{"formula": "amorphous Ni64Si36", "xc": "r²SCAN", "remark": "a learned potential made the glass; some cells are partly ordered; this method failed its lab check", "total thermal conductivity (100 K) [W/(m K)]": 2.05, "total thermal conductivity (150 K) [W/(m K)]": 2.92, "total thermal conductivity (200 K) [W/(m K)]": 3.71, "total thermal conductivity (250 K) [W/(m K)]": 4.49, "total thermal conductivity (400 K) [W/(m K)]": 6.84, "total thermal conductivity (500 K) [W/(m K)]": 8.44}
{"formula": "KAuIn3", "sg": "I4mm", "xc": "r²SCAN", "reflectance (450 nm) [%]": 59, "reflectance (550 nm) [%]": 61, "reflectance (633 nm) [%]": 64, "reflectance (650 nm) [%]": 65}
{"formula": "Ca2Ag3Ge (calcium silver germanide)", "sg": "Fmmm", "xc": "r²SCAN", "mean Bader charge (Ca) [e]": 1.42, "mean Bader charge (Ag) [e]": -0.67, "mean Bader charge (Ge) [e]": -0.84}
{"formula": "TiAs2", "sg": "I4/mcm", "xc": "r²SCAN", "interband ε2 (3 eV)": 15, "interband ε2 (5 eV)": 14}
{"formula": "BaRh2B2 (barium rhodium boride)", "sg": "I4/mmm", "case": "(001)-oriented surface, a half layer of Ba termination above B", "xc": "r²SCAN", "outer atoms move out from slab middle (Ba) [Å]": -0.28}
{"formula": "NaEu(CO3)2", "sg": "Pmc2_1", "xc": "HSE", "calculated least direct gap [eV]": 2.27}
{"formula": "CaMoO4", "sg": "I41/amd", "case": "(101) surface, ending in O over Mo, O and 2 O, from the bulk band edges", "xc": "r²SCAN", "surface ionization energy [eV]": 9.58}
{"formula": "MgZnO2", "sg": "I-42d", "case": "(110) surface", "xc": "r²SCAN", "surface ionization energy [eV]": 5.77}